DFT results

Ca4Rh7P6 (Im-3m)
functional: a learned potential, Reuss's bound at 300 K, on a structure that the potential relaxed and DFT didn't
MLIP-predicted bulk modulus (Reuss average) at 300 K: 129.2 GPa

Mg1 O1 Y3 (Pm-3m)
functional: PET-OMat, Reuss's bound at 300 K, on a structure that the potential relaxed and DFT didn't
MLIP-predicted bulk modulus (Reuss average) at 300 K: 62.9 GPa

B2 Ga1 Mo2 (Cmmm)
functional: a learned potential, Reuss's bound at 300 K, on a structure that the potential relaxed and DFT didn't
MLIP-predicted bulk modulus (Reuss average) at 300 K: 230.4 GPa

Tm4IrHg3 (P4/mmm)
functional: a learned potential, Reuss's bound at 300 K, on a structure that the potential relaxed and DFT didn't
MLIP-predicted bulk modulus (Reuss average) at 300 K: 85.9 GPa

Li4Pd7Ge6 (Im-3m)
functional: a learned potential, Reuss's bound at 300 K, on a structure that the potential relaxed and DFT didn't
MLIP-predicted bulk modulus (Reuss average) at 300 K: 106.1 GPa

Ir1 La1 P1 (I41md)
functional: PET-MAD, Reuss's bound at 300 K (on a structure that the potential relaxed and DFT didn't)
MLIP-predicted bulk modulus (Reuss average) at 300 K: 121 GPa

Dy3Pt4Ga4 (Immm)
functional: a learned potential, Reuss's bound at 300 K, on a structure that the potential relaxed and DFT didn't
MLIP-predicted bulk modulus (Reuss average) at 300 K: 125.1 GPa